Density: calculated and measured

### Na3Sb (P63/mmc)
| source | value | notes |
|---|---|---|
| HSE06+D3 | 2.98 g/cm³ | calculated |
| experiment | 2.67 g/cm³ | Na3As type |
| experiment | 2.69 g/cm³ | Na3As type, X-ray density |
| experiment | 2.68 g/cm³ | hexagonal, calculated from X-ray cell |

### rock-salt SrPo
| source | value | notes |
|---|---|---|
| HSE06+D3 | 6.55 g/cm³ | calculated |
| r2SCAN meta-GGA | 6.11 g/cm³ | calculated |
| HSEsol | 6.34 g/cm³ | calculated |
| GGA-PBE | 6.05 g/cm³ | calculated |
| HSE06 hybrid DFT | 6.13 g/cm³ | calculated |
| r2SCAN+rVV10 | 6.23 g/cm³ | calculated |
| experiment | 6.3 g/cm³ | halite type |

### thortveitite (Sc2Si2O7) (C2/m)
| source | value | notes |
|---|---|---|
| GGA-PBE | 3.304 g/cm³ | calculated |
| HSE06 hybrid DFT | 3.39 g/cm³ | calculated |
| r2SCAN+U | 3.39 g/cm³ | calculated |
| DFT-LDA | 3.471 g/cm³ | calculated |
| GGA-PBEsol | 3.387 g/cm³ | calculated |
| r2SCAN meta-GGA | 3.39 g/cm³ | calculated |
| PBE0 | 3.39 g/cm³ | calculated |
| derived from the RPA on the volume (on r2SCAN's orbitals) | 3.38 g/cm³ | calculated |
| experiment | 3.3 g/cm³ | thortveitite |

### CuBC4N4 (P-43m)
| source | value | notes |
|---|---|---|
| r2SCAN+rVV10 | 1.91 g/cm³ | calculated |
| r2SCAN meta-GGA | 1.9 g/cm³ | calculated |
| HSE06 hybrid DFT | 1.839 g/cm³ | calculated |
| GGA-PBE | 1.85 g/cm³ | calculated |
| rev-vdW-DF2 | 1.88 g/cm³ | calculated |
| optB86b-vdW | 1.88 g/cm³ | calculated |
| experiment | 1.849 g/cm³ | from X-ray cell |
| experiment | 1.94 g/cm³ | experimental density, not X-ray |

### AuCu3-type UGe3 (Pm-3m)
| source | value | notes |
|---|---|---|
| GGA-PBE | 10.2 g/cm³ | calculated |
| r2SCAN+rVV10 | 10.14 g/cm³ | calculated |
| r2SCAN meta-GGA | 9.98 g/cm³ | calculated |
| experiment | 10.245 g/cm³ | Cu3Au type, X-ray |

### hexagonal Ge2Sb2Te5 (P-3m1)
| source | value | notes |
|---|---|---|
| rev-vdW-DF2 | 6.285 g/cm³ | calculated |
| optB86b-vdW | 6.31 g/cm³ | calculated |
| GGA-PBE | 5.99 g/cm³ | calculated |
| rVV10 | 5.996 g/cm³ | calculated |
| HSE06+D3 | 6.46 g/cm³ | calculated |
| vdW-DF-cx | 6.47 g/cm³ | calculated |
| vdW-DF3-opt2 | 6.28 g/cm³ | calculated |
| r2SCAN+D4 | 6.17 g/cm³ | calculated |
| experiment | 6.35 g/cm³ | trigonal, single crystal, X-ray density |
| experiment | 6.441 g/cm³ | trigonal, X-ray density |

### Ag3AuSe2 (I4132)
| source | value | notes |
|---|---|---|
| r2SCAN+rVV10 | 9.16 g/cm³ | calculated |
| HSE06 hybrid DFT | 8.76 g/cm³ | calculated |
| r2SCAN meta-GGA | 8.92 g/cm³ | calculated |
| experiment | 9.05 g/cm³ | fischesserite, calculated from X-ray cell |
| experiment | 9.1 g/cm³ | fischesserite, X-ray density |

### zinc-blende InSb (F-43m)
| source | value | notes |
|---|---|---|
| GGA-PBE | 5.377 g/cm³ | calculated |
| HSE06+D3 | 5.88 g/cm³ | calculated |
| r2SCAN meta-GGA | 5.576 g/cm³ | calculated |
| HSE06 hybrid DFT | 5.6 g/cm³ | calculated |
| DFT-LDA | 5.827 g/cm³ | calculated |
| r2SCAN+rVV10 | 5.67 g/cm³ | calculated |
| r2SCANh | 5.64 g/cm³ | calculated |
| GGA-PBEsol | 5.666 g/cm³ | calculated |
| experiment | 5.78 g/cm³ | cubic |
| experiment | 5.775 g/cm³ | 298 K |

### arsenolite (As4O6)
| source | value | notes |
|---|---|---|
| r2SCAN+D4 | 3.96 g/cm³ | calculated |
| r2SCAN+rVV10 | 4.03 g/cm³ | calculated |
| r2SCAN+D3(BJ) | 4.048 g/cm³ | calculated |
| r2SCAN meta-GGA | 3.72 g/cm³ | calculated |
| HSE06+D3 | 4.06 g/cm³ | calculated |
| experiment | 3.86 g/cm³ | cubic |
| experiment | 3.89 g/cm³ | arsenolite, molecular As4O6 form |
| experiment | 3.865 g/cm³ | arsenolite, X-ray density |

### hexagonal Dy(OH)3 (P63/m)
| source | value | notes |
|---|---|---|
| r2SCAN+rVV10 | 6.01 g/cm³ | calculated |
| r2SCAN meta-GGA | 5.93 g/cm³ | calculated |
| r2SCANh | 5.96 g/cm³ | calculated |
| GGA-PBE | 5.649 g/cm³ | calculated |
| experiment | 5.86 g/cm³ | - |
| experiment | 5780 kg/m³, or 5.78 g/cm³ | hexagonal |

### rock-salt NaF (Fm-3m)
| source | value | notes |
|---|---|---|
| r2SCAN+rVV10 | 2.92 g/cm³ | calculated |
| GGA-PBE | 2.692 g/cm³ | calculated |
| r2SCAN0 | 2.93 g/cm³ | calculated |
| DFT-LDA | 3.031 g/cm³ | calculated |
| HSE06 hybrid DFT | 2.8 g/cm³ | calculated |
| GGA-PBEsol | 2.812 g/cm³ | calculated |
| r2SCAN meta-GGA | 2.88 g/cm³ | calculated |
| experiment | 2.79 g/cm³ | cubic, single crystal, 298 K |
| experiment | 2.8 g/cm³ | villiaumite, from specific gravity |
| experiment | 2.8021 g/cm³ | villiaumite, X-ray |
| experiment | 2.804 g/cm³ | cubic, single crystal, 300 K |

### TbMn2O5 (Pbam)
| source | value | notes |
|---|---|---|
| r2SCAN+U | 6.57 g/cm³ | calculated |
| experiment | 6.52 g/cm³ | X-ray |